formula, symmetry, functional, result
Ti2InH2 (titanium indium hydride), I4/mmm, DFT (r2SCAN), superconducting coherence length in the clean limit 3400 nm; defect-free London length λL with the r2SCAN functional 60 nm; electron–phonon coupling constant times mean square phonon energy in r2SCAN 465 meV²; logarithmic moment ω_log of the Eliashberg spectral function at the r2SCAN level 22.4 meV
Ac2Cu2I, P-6m2, DFT (PBEsol), superconducting coherence length in the clean limit 3155 nm; λ × mean-squared phonon energy 41 meV²; intrinsic London penetration depth 73 nm; logarithmic average phonon frequency ω_log 7.1 meV
CaPtGa2, Cmcm, DFT (PBEsol), superconducting coherence length in the clean limit 1282 nm; λ × mean-squared phonon energy 100 meV²; intrinsic London penetration depth 45 nm; logarithmic average phonon frequency ω_log 11.6 meV
Ba2N (barium nitride), R-3m, DFT (PBEsol), superconducting coherence length in the clean limit 150 nm; λ × mean-squared phonon energy 258 meV²; relative width of the superconducting gap distribution on the Fermi surface 65 %; intrinsic London penetration depth 109 nm; logarithmic average phonon frequency ω_log 15.9 meV